First-principles data

compound & space group & theory & result \\
\hline
ZnBeSi$_{2}$N$_{4}$ & I-4 & r2SCAN meta-GGA & stiffness matrix element C$_{11}$ 350 GPa; stiffness matrix element C$_{12}$ 145 GPa; stiffness matrix element C$_{13}$ 167 GPa; stiffness matrix element C$_{33}$ 364 GPa; stiffness matrix element C$_{44}$ 209 GPa; stiffness matrix element C$_{66}$ 190 GPa \\
La$_{2}$FeNiSi$_{4}$ & Amm2 & r2SCAN meta-GGA & stiffness matrix element C$_{44}$ 87.3 GPa; stiffness matrix element C$_{55}$ 78.2 GPa; stiffness matrix element C$_{66}$ 76.7 GPa \\